{"formula": "lanthanum orthoantimonate", "sg": "I41/a, #88", "xc": "DFT-PBEsol", "average electron effective mass [m_0]": 0.46}
{"formula": "amorphous IGZO (Zn:In:Ga = 55:24:21)", "xc": "r²SCAN+rVV10", "remark": "a learned potential made the glass", "density ρ [g cm⁻³]": 5.78}
{"formula": "ordered TaSi0.5Ge1.5", "sg": "Amm2, #38", "xc": "PET-OMat-S (machine-learned potential)", "shear modulus (VRH average) [GPa]": 98.81, "aggregate Young's modulus Y (VRH) [GPa]": 242.2, "highest Γ-point phonon frequency of the simulation cell [1/cm]": 278.0, "ΔH_mix relative to TaGe2 (I4/mmm) and TaSi2 (I4/mmm) [meV/atom]": 16.33, "Poisson's ratio from the Hill-averaged bulk and shear moduli": 0.226, "v_L (polycrystal) [km s⁻¹]": 5.159}
{"formula": "PtCuAu2", "sg": "P4/mmm, #123", "xc": "DFT-r2SCAN", "DOS at the Fermi level [per eV per atom]": 0.48}
{"formula": "ScCoNiP2", "sg": "I-4m2, #119", "xc": "DFT-r2SCAN", "d_NN(P–P) [Å]": 2.21, "d_NN(Co–P) [Å]": 2.22, "d_NN(Ni–P) [Å]": 2.22, "d_NN(Sc–P) [Å]": 2.84}
{"formula": "LaPS4", "sg": "I41/acd, #142", "case": "temperature: 300 K", "xc": "r²SCAN+rVV10", "median mean free path of heat-carrying phonons [nm]": 79, "median group velocity of heat-carrying phonons [km s⁻¹]": 2.2, "τ_median of heat-conducting phonons [ps]": 35}
{"formula": "NaNiIO6", "sg": "P312, #149", "case": "temperature: 600 K", "xc": "DFT-r2SCAN", "cubic anharmonicity of the forces at classical thermal amplitudes as a percentage of the harmonic term": 19, "percentage contribution of four-phonon processes to the scattering of heat-carrying phonons": 18, "percentage contribution of tunneling to thermal conductivity": 5}
{"formula": "Fr2NaInBi2", "sg": "Ibam, #72", "xc": "r²SCAN+rVV10", "d_NN(In–Bi) [Å]": 3.00, "d_NN(Na–Bi) [Å]": 3.27, "d_NN(Fr–Bi) [Å]": 3.91}
{"formula": "Y3CuSiS7", "sg": "P63, #173", "case": "zirconium dopant on an yttrium site, in the growth regime where the defect forms most readily", "xc": "r²SCAN with HSE06 band edges", "remark": "further charges may be stable", "defect formation energy at mid-gap [eV]": 0.50}
{"formula": "palladium sulfide(101) surface", "sg": "P42/mmc, #131", "case": "film thickness 9.1 Å", "xc": "TASK", "VBM depth below vacuum [eV]": 5.50}
{"formula": "RhAsS", "sg": "P213", "xc": "DFT-r2SCAN", "remark": "without LO-TO splitting", "maximum zone-center phonon frequency (no LO-TO splitting) [1/cm]": 384}
{"formula": "Hf3NbB2BiS", "sg": "P3m1, #156", "xc": "DFT-r2SCAN", "bulk modulus B_0 [GPa]": 135}
{"formula": "Sr6PdPt2", "sg": "P-31m, #162", "xc": "DFT-r2SCAN", "bulk modulus B_0 [GPa]": 29}
{"formula": "BaUSi2O8", "sg": "Cmcm, #63", "xc": "DFT-r2SCAN", "r2SCAN-calculated gap in the absence of spin-orbit effects [eV]": 2.73}
{"formula": "CaYO(BO3)", "sg": "Pnma, #62", "xc": "DFT-r2SCAN", "mean phonon frequency ⟨ω⟩ for Ca atoms [1/cm]": 226, "mean phonon frequency ⟨ω⟩ for Y atoms [1/cm]": 199, "mean phonon frequency ⟨ω⟩ for B atoms [1/cm]": 884, "mean phonon frequency ⟨ω⟩ for O atoms [1/cm]": 459}
{"formula": "WSi4C5", "sg": "R3m", "case": "Sn substituting for Si (site 4 of 4), 1 in 16", "xc": "DFT-HSE06", "remark": "doubtful: the cells may differ in a second way, such as a distortion that only some of them made, so their differences needn't come from the stated change", "substitution energy E_sub [eV]": 2.93}